First-principles data

Task: estimate the r2SCAN meta-GGA result for the (111) facet of disilicon carbide in P43212.
Answer: surface energy per unit area 1.65 J/m2

Q: What does r²SCAN+U give for CoFeP2O8 in P21/m?
A: The CBM effective mass is 21.00 m_e.